First-principles data

trigonal Mn<sub>3</sub>Si<sub>2</sub>Te<sub>6</sub> (P-31c, #163)
functional: r2SCAN+rVV10
electrons per atom (filled shells, Mn 3d): 5.4
band centre from the valence band top (filled shells, Mn 3d): -3.53 eV
electrons per atom (filled shells, Si 3p): 2.6
electrons per atom (filled shells, Te 5s): 1.8
band centre from the valence band top (filled shells, Te 5s): -11.44 eV
electrons per atom (filled shells, Te 5p): 4.6

rock-salt PbSe, conduction electrons
functional: HSE06 + SOC
highest power factor over relaxation time (with a coefficient of at least 100 microvolt per K, 300 K): 3.6 ×10¹⁰ W/(m K² s)
highest power factor over relaxation time (with a coefficient of at least 100 microvolt per K, 600 K): 14 ×10¹⁰ W/(m K² s)
highest power factor over relaxation time (with a coefficient of at least 100 microvolt per K, 900 K): 39 ×10¹⁰ W/(m K² s)